Computed values

Within r2SCAN with HSE06 band edges, interstitial S in Ag3Cu3P2S8 (P1) (in the growth that favours it most) is found to have a formation energy with the Fermi level at midgap of 1.70 eV.
Interstitial H in Zn3BeTe4 (I-42m) (in the growth that favours it most) was studied in r2SCAN+rVV10 with HSE06 band edges, where its formation energy with the Fermi level at midgap equals 1.64 eV.
Zr substituting for Ac (Zr_Ac) in AcBi3S6 (P2_1/m, #11) (growth conditions giving the lowest defect formation energy) was studied in r2SCAN+rVV10 with HSE06 band edges, where its formation energy with the Fermi level at midgap equals 1.16 eV.
A vacancy on the Pd sublattice (V_Pd) in palladium(II) sulfate (PdSO4) (C2/c, #15) (growth conditions giving the lowest defect formation energy) was studied in r2SCAN with HSE06 band edges (remark: further charges may be stable), where its formation energy with the Fermi level at midgap equals 1.35 eV.
C substituting for Ge (C_Ge) in ordered Ge0.125Si0.875 (P-43m, #215) (growth conditions giving the lowest defect formation energy) was studied in r2SCAN with HSE06 band edges, where its formation energy with the Fermi level at midgap equals 2.04 eV.
The H interstitial (H_i) in Ba2InO3F (P4/nmm, #129) (growth conditions giving the lowest defect formation energy) was studied in r2SCAN with HSE06 band edges (remark: further charges may be stable), where its formation energy with the Fermi level at midgap equals 1.05 eV.
Ba substituting for Sr (Ba_Sr) in NaCl-type strontia (growth conditions giving the lowest defect formation energy) was studied in r2SCAN with HSE06 band edges, where its formation energy with the Fermi level at midgap equals 0.48 eV.
Sn substituting for Sb (Sn_Sb) in ScSbTe3 (Pnma, #62) (growth conditions giving the lowest defect formation energy) was studied in r2SCAN+rVV10 with HSE06 band edges, where its formation energy with the Fermi level at midgap equals -0.09 eV.
Within r2SCAN with HSE06 band edges, S on N's site in Si2(CN2)N2 (Aea2) (site 8b at 0.03 0.09 0.06, in equilibrium with the phases into which the crystal would decompose) is found to have a formation energy with the Fermi level at midgap of 2.45 eV.
A vacancy on the Ge sublattice (V_Ge) in ordered Ge0.3125Si0.6875 (P1, #1) (Wyckoff position 1a at (0.49, 0.43, 0.69), chemical potentials most favourable to the defect) was studied in r2SCAN with HSE06 band edges, where its formation energy with the Fermi level at midgap equals 3.17 eV.
Mg substituting for Er (Mg_Er) in ErCuS2 (Pnma, #62) (growth conditions giving the lowest defect formation energy) was studied in r2SCAN with HSE06 band edges (remark: further charges may be stable), where its formation energy with the Fermi level at midgap equals -0.05 eV.
A vacancy on the Pd sublattice (V_Pd) in Rb2Pd3Se4 (Fddd, #70) (Wyckoff position 8a at (0.12, 0.12, 0.12), chemical potentials most favourable to the defect) was studied in r2SCAN+rVV10 with HSE06 band edges, where its formation energy with the Fermi level at midgap equals 1.17 eV.